| formula | symmetry | method | result |
|---|---|---|---|
| Ge2MgNi9 | P4/mmm | r2SCAN | energy above hull 39 meV/atom; cohesive energy 4.45 eV/atom; states at Fermi level 0.64 per eV per atom; unenhanced Sommerfeld coefficient 18.0 mJ/(mol K²); density 8.58 g/cm³ |
| Pt2Zn13 | P-1 | r2SCAN | energy above hull 51 meV/atom; cohesive energy 2.25 eV/atom; states at Fermi level 0.21 per eV per atom; unenhanced Sommerfeld coefficient 7.5 mJ/(mol K²); density 9.49 g/cm³; formation energy with spin-orbit coupling -0.206 eV/atom |
| CeCoGa5 | P4/mmm | r2SCAN | energy above hull 7 meV/atom; cohesive energy 3.71 eV/atom; states at Fermi level 0.51 per eV per atom; unenhanced Sommerfeld coefficient 8.33 mJ/(mol K²); density 7.36 g/cm³ |
| SrAgAuSn2 | I-4m2 | r2SCAN | energy above hull 21 meV/atom; cohesive energy 3.39 eV/atom; states at Fermi level 0.31 per eV per atom; unenhanced Sommerfeld coefficient 3.65 mJ/(mol K²); density 8.20 g/cm³; formation energy with spin-orbit coupling -0.471 eV/atom |
| Ir6Sc5Zn | Immm | r2SCAN | energy above hull 7 meV/atom; cohesive energy 6.34 eV/atom; states at Fermi level 0.29 per eV per atom; unenhanced Sommerfeld coefficient 8.2 mJ/(mol K²); density 12.47 g/cm³; formation energy with spin-orbit coupling -0.958 eV/atom |
| AlCa2Mg | P4/mmm | r2SCAN | energy above hull 51 meV/atom; cohesive energy 2.52 eV/atom; states at Fermi level 0.58 per eV per atom; unenhanced Sommerfeld coefficient 5.48 mJ/(mol K²); density 1.93 g/cm³ |
| BaSn | I41/amd | r2SCAN | energy above hull 36 meV/atom; cohesive energy 3.46 eV/atom; states at Fermi level 0.23 per eV per atom; unenhanced Sommerfeld coefficient 1.08 mJ/(mol K²); density 5.28 g/cm³; formation energy with spin-orbit coupling -0.814 eV/atom |
| GdInZn | P63/mmc | r2SCAN | energy above hull 30 meV/atom; cohesive energy 3.16 eV/atom; states at Fermi level 0.43 per eV per atom; unenhanced Sommerfeld coefficient 3.00 mJ/(mol K²); density 8.15 g/cm³ |